Computed values

Q: What does r2SCAN+rVV10 give for Cu(HSeO3)2 (P21/c) (at 300 K)?
A: The size of cubic forces relative to harmonic forces in per cent for classical thermal motion is 17.

Q: What does r2SCAN meta-GGA give for trigonal Al8Ca3Ba (P3m1)?
A: The ρλ along the worst axis is 23.3 ×10⁻¹⁶ Ω m².